Calculated properties

According to DFT (PBEsol), In4As3Bi (space group P-43m) has a lowest optical phonon at the zone centre (negative if imaginary) of 35.94 cm⁻¹, a mean linear thermal expansion coefficient at 300 K of 5.264 10⁻⁶/K, a mean Grüneisen parameter at 300 K of 0.593, a heat capacity at constant pressure at 300 K of 192.56 J/(mol K) and an entropy at 298.15 K of 338.88 J/(mol K). According to r2SCAN meta-GGA, Ta3Cu (space group Cmmm) has a lowest optical phonon at the zone centre (negative if imaginary) of 64.62 cm⁻¹, a mean linear thermal expansion coefficient at 300 K of 8.115 10⁻⁶/K, a mean Grüneisen parameter at 300 K of 1.893, a heat capacity at constant pressure at 300 K of 99.92 J/(mol K) and an entropy at 298.15 K of 155.12 J/(mol K). According to DFT (PBEsol), Nb3Cu (space group Pm-3n) has a lowest optical phonon at the zone centre (negative if imaginary) of 97.76 cm⁻¹, a mean linear thermal expansion coefficient at 300 K of 8.075 10⁻⁶/K, a mean Grüneisen parameter at 300 K of 1.758, a heat capacity at constant pressure at 300 K of 99.92 J/(mol K) and an entropy at 298.15 K of 142.84 J/(mol K). At the DFT (PBEsol) level, HgPbSn2Te4 (space group P2/m) shows a lowest optical phonon at the zone centre (negative if imaginary) of 23.41 cm⁻¹, a mean linear thermal expansion coefficient at 300 K of 21.46 10⁻⁶/K, a mean Grüneisen parameter at 300 K of 2.249, a heat capacity at constant pressure at 300 K of 207.84 J/(mol K) and an entropy at 298.15 K of 430.72 J/(mol K). According to r2SCAN meta-GGA, CoAl2 (space group I4/mmm) has a lowest optical phonon at the zone centre (negative if imaginary) of 243.8 cm⁻¹, a mean linear thermal expansion coefficient at 300 K of 10.23 10⁻⁶/K, a mean Grüneisen parameter at 300 K of 1.679, a heat capacity at constant pressure at 300 K of 66.54 J/(mol K) and an entropy at 298.15 K of 68.19 J/(mol K). At the DFT (PBEsol) level, Sn2GeSiO8 (space group Cmmm) shows a lowest optical phonon at the zone centre (negative if imaginary) of 120.5 cm⁻¹, a mean electronic relative permittivity of 4.352, a mean linear thermal expansion coefficient at 300 K of 4.510 10⁻⁶/K, a mean Grüneisen parameter at 300 K of 1.065, a heat capacity at constant pressure at 300 K of 212.5 J/(mol K) and an entropy at 298.15 K of 181.8 J/(mol K). According to DFT (PBEsol), ScTaO4 (space group P21/c) has a lowest optical phonon at the zone centre (negative if imaginary) of 80.42 cm⁻¹, a mean electronic relative permittivity of 5.399, a mean linear thermal expansion coefficient at 300 K of 4.133 10⁻⁶/K, a mean Grüneisen parameter at 300 K of 0.959, a heat capacity at constant pressure at 300 K of 114.36 J/(mol K) and an entropy at 298.15 K of 112.38 J/(mol K). At the DFT (PBEsol) level, hcp Ba (space group P63/mmc) (started as Cmcm) shows a lowest optical phonon at the zone centre (negative if imaginary) of 27.87 cm⁻¹, a mean linear thermal expansion coefficient at 300 K of 17.85 10⁻⁶/K, a thermal expansion coefficient across the c axis at 300 K of 16.82 10⁻⁶/K, a thermal expansion coefficient along the c axis at 300 K of 19.91 10⁻⁶/K, a mean Grüneisen parameter at 300 K of 0.608 and a heat capacity at constant pressure at 300 K of 26.20 J/(mol K). Experiment gives Ba (P63/mmc) a heat capacity of 26.4 J/(mol K) (II, 298 K). Experiment gives Ba (Im-3m) a linear thermal expansion coefficient of 18 10⁻⁶/K (350 K), a linear thermal expansion coefficient of 18 10⁻⁶/K (273 to 373 K) and a Grüneisen parameter of 0.9 (298 K, approximate). Experiment gives Ba (bcc, Im-3m) a linear thermal expansion coefficient of 19 10⁻⁶/K (293 K). According to PET-OMAD-S (machine-learned potential), HfZr3C (space group Pm-3m) has a lowest optical phonon at the zone centre (negative if imaginary) of 124.5 cm⁻¹, a mean linear thermal expansion coefficient at 300 K of 6.511 10⁻⁶/K, a mean Grüneisen parameter at 300 K of 1.247, a heat capacity at constant pressure at 300 K of 112.30 J/(mol K) and an entropy at 298.15 K of 162.80 J/(mol K). At the DFT (PBEsol) level, Rb2TaNbO6 (space group R3m) shows a lowest optical phonon at the zone centre (negative if imaginary) of 139.5 cm⁻¹, a mean electronic relative permittivity of 5.532, a mean linear thermal expansion coefficient at 300 K of 5.521 10⁻⁶/K, a mean Grüneisen parameter at 300 K of 0.811, a heat capacity at constant pressure at 300 K of 202.7 J/(mol K) and an entropy at 298.15 K of 215.6 J/(mol K). According to r2SCAN meta-GGA, MgCdSi2P4 (space group I-4) has a lowest optical phonon at the zone centre (negative if imaginary) of 92.58 cm⁻¹, a mean linear thermal expansion coefficient at 300 K of 4.136 10⁻⁶/K, a mean Grüneisen parameter at 300 K of 0.612, a heat capacity at constant pressure at 300 K of 167.92 J/(mol K) and an entropy at 298.15 K of 189.44 J/(mol K). According to r2SCAN meta-GGA, ScYN2 (space group P4/nmm) has a lowest optical phonon at the zone centre (negative if imaginary) of 137.2 cm⁻¹, a mean linear thermal expansion coefficient at 300 K of 8.814 10⁻⁶/K, a thermal expansion coefficient across the c axis at 300 K of 8.464 10⁻⁶/K, a thermal expansion coefficient along the c axis at 300 K of 9.515 10⁻⁶/K, a mean Grüneisen parameter at 300 K of 1.912 and a heat capacity at constant pressure at 300 K of 81.08 J/(mol K).